At the r²SCAN level, Ga$_5$MgO$_8$ (#216) shows a unit cell volume of 599.3 Å³, a number of formula units Z of 4 and a volume per atom of 10.70 Å³.

At the r²SCAN level, AuY$_4$SeS$_2$ (#10) shows a unit cell volume of 184.6 Å³ and a number of formula units Z of 1.

According to r²SCAN, D019 GaFe$_3$ has a unit cell volume of 97.38 Å³ and a number of atoms in the cell of 8.

At the PET-OMAD-S (machine-learned potential) level, ordered Si$_{2.5}$Ge$_{1.5}$C (#119) shows a unit cell volume of 321.6 Å³, a number of atoms in the cell of 20 and a volume per atom of 16.08 Å³.

According to r²SCAN, Li2Pb3PuS6 (C2/m) has a unit cell volume of 565.9 Å³, a number of atoms in the cell of 24 and a volume per atom of 23.58 Å³.

According to GGA-PBE, RhH3 (R-3c) has a unit cell volume (hexagonal axes) of 164.0 Å³ and a number of formula units Z of 6.

According to WC, Pb$_2$Ba (#164) has a unit cell volume of 109.9 Å³ and a number of formula units Z of 1.

According to GGA-PBEsol, CoTe5 (P2/m) has a unit cell volume (6 atoms) of 163.9 Å³.

According to r²SCAN, In$_3$Al$_4$P$_4$Bi$_3$ (#160) has a unit cell volume (hexagonal axes, Z = 3) of 1164 Å³.

At the r²SCAN level, PbGaMg$_4$ (#74) shows a unit cell volume (48 atoms) of 1170 Å³.

According to GGA-PBEsol, Sn$_2$HfSc$_3$N$_2$ (#156) has a unit cell volume of 131.6 Å³ and a number of atoms in the cell of 8.

At the CHGNet 0.3.0 (machine-learned potential) level, ordered CaZnS$_{1.5}$Se$_{0.5}$ (#156) shows a unit cell volume of 210.1 Å³ and a number of atoms in the cell of 8.

According to GGA-PBEsol, ordered GaP$_{0.75}$As$_{0.25}$ (#25) has a unit cell volume of 165.7 Å³ and a number of atoms in the cell of 8.

At the r²SCAN+rVV10 level, Pb$_3$CdZn$_2$O$_{12}$H$_6$ (#14) shows a unit cell volume (48 atoms) of 478.1 Å³.

According to r²SCAN+D4, MnNa$_2$Ge$_2$Se$_6$ (#140) has a unit cell volume of 1150 Å³ and a number of formula units Z of 4.

At the r²SCAN+rVV10 level, Zr3Ge2 (P4/mbm) shows a unit cell volume of 193.2 Å³ and a number of formula units Z of 2.